{"compound": "film of Ag(111) on HfS₂(0001)", "method": "r2SCAN+rVV10", "remark": "this method failed a lab check: work of separation", "interface separation energy [J/m2]": 0.68}
{"compound": "Sc₂S₃", "space_group": "C2/m, monoclinic", "method": "DFT (r2SCAN)", "stiffness matrix element C11 [GPa]": 126, "stiffness matrix element C12 [GPa]": 29.1, "stiffness matrix element C13 [GPa]": 32.6, "stiffness matrix element C22 [GPa]": 131, "stiffness matrix element C23 [GPa]": 33.5, "stiffness matrix element C33 [GPa]": 107}
{"compound": "K₂Ba₁₀Sb(BO₃)₆I", "space_group": "I4/mcm, tetragonal", "method": "DFT (r2SCAN)", "bulk modulus [GPa]": 53}
{"compound": "BaHgSe₂", "space_group": "Pmc2₁, orthorhombic", "system": "Mn_Hg defect, 2b site (0.5, 0.14, 0.51)", "method": "r2SCAN+rVV10 with HSE06 band edges", "no. of unpaired e⁻ (charge +1)": 4, "no. of unpaired e⁻ (charge 0)": 5}
{"compound": "SnTeSe", "space_group": "C2/m, monoclinic", "system": "at a temperature of 600 K", "method": "r2SCAN+rVV10", "wavenumber below which modes carry 50% of the heat in a polycrystal with 100 nm grains [1/cm]": 50, "wavenumber below which modes carry 90% of the heat in a polycrystal with 100 nm grains [1/cm]": 94}
{"compound": "full-Heusler Co₂MnSn", "method": "DFT (PBEsol)", "current polarization (j_maj − j_min)/(j_maj + j_min) [%]": 75}
{"compound": "NdIBr₂", "space_group": "C2/m, monoclinic", "method": "r2SCAN+rVV10", "electron effective mass along [101] [m0]": 0.66, "me*[010] [m0]": 0.73, "effective electron mass at 4° to the [10−1] direction [m0]": 2.5}
{"compound": "CsRbTcO₄", "space_group": "P2₁/m, monoclinic", "method": "DFT (r2SCAN)", "maximum sphere-projected spin moment [μB]": 0.41}